Q: What does HSE06 give for Li₆NCl₃ in No. 164?
A: The formation enthalpy is -1.3 eV per atom.

Task: estimate the HSE06 result for monoclinic ZnAs₂.
Answer: hole Fermi surface complexity factor (HSE06) 4.0, minimum effective mass of holes over all directions at the HSE06 level 0.14 m_e, largest eigenvalue of the HSE06 hole effective mass tensor 6.55 m_e, HSE06 minimum direct VB1–VB2 splitting near the VBM 0.00 eV, assured hole Fermi surface complexity factor (HSE06) 4.0 and assured m*_DOS,h (HSE06) 0.87 m_e

Task: estimate the PET-OMAD-S (machine-learned potential) result for rock salt MgSe (+3.6% [001] uniaxial strain).
Answer: energy difference ΔE with respect to the unstrained lattice 7.835 meV/atom and σ (uniaxial, tension positive) 3.231 GPa

Q: What does HSE06 give for the (1-11) surface of C₄H₈Li₂O₈ in No. 2 (top layer H (out of C₂H₃), then HO, HO, O, C₂H₂ (out of C₂H₃) and H, from the bulk band edges)?
A: The CBM depth below vacuum is 1.0 eV.

Task: estimate the HSE06 result for Mn₃(AsO₄)₂ in No. 14.
Answer: high-frequency dielectric constant 3.19, n 1.79, double refraction 0.038, sub-gap reflectivity R 0.080 and electronic polarizability αe 17.1 Å³ per formula unit

Q: What does r²SCAN with HSE06 band edges give for Hᵢ in Pb₅Ti₅O₁₄ in No. 1 (remark: further charges may be stable)?
A: The donor level (0/+) above Ev is 1.22 eV and the donor level (0/+) below Ec is 0.16 eV.

Task: estimate the vdW-DF-cx result for the (110) surface of BaI₂O₆ in No. 15 (12.3 Å thick layer) (remark: doubtful: it includes the strain energy of another functional's geometry).
Answer: γ_surf 0.5 J/m²

Q: What does r2SCAN give for BaNi₃P₃ in No. 223?
A: The (Vxx − Vyy)/Vzz at the P site is 0.00.

Q: What does r2SCAN give for rhombohedral LiNbO₃ in No. 161?
A: The axial thermal expansivity (1/a)(da/dT) at room temperature is 16.7 10⁻⁶/K, the αb (300 K) is 16.7 10⁻⁶/K and the αc(300 K) is 6.8 10⁻⁶/K.
When it is measured, the linear thermal expansion coefficient is 15.4 10⁻⁶/K (in the basal plane, crystal y direction, linear term) and the linear thermal expansion coefficient is 4.1 10⁻⁶/K (trigonal, along c, 300 K).

Q: What does r2SCAN give for CaY₂Be₂P₄ON₁₀ in No. 35?
A: The formation enthalpy is -1.4 eV per atom.

Task: estimate the r²SCAN+D3(BJ) result for Lu substituting for Hf in HfTiTe4 in P2/m (1 in 4).
Answer: energy of substitution -0.7 eV

Q: What does r2SCAN give for MgHf2Ir2 in P4/mbm?
A: The average interband contribution to Im(ε) in the 800–2500 nm range is 27.

Q: What does vdW-DF3-opt2 give for HfSiGe₂O₈ in No. 65?
A: The calculated band gap is 2.3 eV.

Task: estimate the HSE06 result for C₁₁H₁₅NO₂ in No. 4.
Answer: calculated band gap 4.2 eV

Task: estimate the rev-vdW-DF2 result for ZrVS2Se2 in P-3m1 (+2% biaxial strain in the (0001) plane).
Answer: V/N 22 Å^3/atom

Task: estimate the r2SCAN result for Hf₄TaC₅ in No. 166.
Answer: real part of the dielectric constant at a wavelength of 633 nm 6.5 and ε″(633 nm) 14

Task: estimate the r²SCAN+SOC result for holes in Mg6Bi2AsN in Fm-3m (remark: The undoped crystal's own electrons and holes change the coefficient by 10 μV/K or more up to 10¹⁸ per cm³ at 600 K and up to 10¹⁹ at 900 K, and the second set's often at heavier doping and lower temperature too. Those values, of which some even have their sign reversed, hang on the gap, and on giving electrons and holes the same relaxation time. r2SCAN usually makes a gap too narrow. HSE06 gives these bands a gap of 0.39 eV).
Answer: thermopower at 900 K for a doping level of 1e+18 cm⁻³ -68 μV/K, thermopower at 900 K for a doping level of 1e+19 cm⁻³ 313 μV/K, thermopower at 900 K for a doping level of 1e+20 cm⁻³ 219 μV/K and thermopower at 900 K for a doping level of 1e+21 cm⁻³ 120 μV/K

Q: What does HSE06 give for CsLiGd₂S₄ in No. 63?
A: The calculated direct band gap is 2.87 eV.

Task: estimate the r2SCAN result for HfTaN in No. 156.
Answer: elastic shear modulus 137 GPa and E-modulus 346 GPa

Q: What does r2SCAN give for Cu₂AsS₃ in No. 36?
A: The elastic tensor component C44 is 9.6 GPa, the elastic tensor component C55 is 25.9 GPa and the elastic tensor component C66 is 7.3 GPa.

Q: What does r2SCAN give for CeCuTeS in P21/c?
A: The occupied Te 5s band centre relative to the VBM is -11.59 eV, the Te 5p orbital occupancy per atom is 4.6, the occupied Te 5p band centre relative to the VBM is -3.10 eV, the S 3p orbital occupancy per atom is 4.7 and the occupied S 3p band centre relative to the VBM is -3.73 eV.

Task: estimate the r2SCAN result for a neutral Mg vacancy in MgPd5P in P4/mmm (Mg-rich).
Answer: unrelaxed formation energy E_f 3.66 eV and change in net magnetic moment 0.0 Bohr magnetons

Task: estimate the r2SCAN result for Au₄BiSb in No. 38.
Answer: plasma frequency ωp 5.11 eV, Fermi-surface rms average of vF 7.95 ×10⁵ m/s, λ × ρ0 16.1 ×10⁻¹⁶ Ω m², minimum unscreened plasma frequency 4.57 eV, maximum plasma frequency 5.48 eV and ρλ along the most favorable axis 14.6 ×10⁻¹⁶ Ω m²

Q: What does DD-r²SCANH with spin-orbit coupling give for Rb₃Sb₂Br₉ in No. 164 (based on the r²SCAN-rVV10 crystal structure)?
A: The calculated direct band gap is 2.91 eV.
In experiments on Rb3Sb2Br9 (P-3m1), the optical gap is 2.48 eV.